{"formula": "Ba3Au2Zn3", "sg": "Cmcm, orthorhombic", "xc": "r²SCAN", "worst-axis resistivity scaling figure of merit ρ_0 × λ [×10⁻¹⁶ Ω m²]": 41.8}
{"formula": "Ca2CuAu3Sn4", "sg": "P-4m2, tetragonal", "xc": "r²SCAN", "worst-axis resistivity scaling figure of merit ρ_0 × λ [×10⁻¹⁶ Ω m²]": 17.4}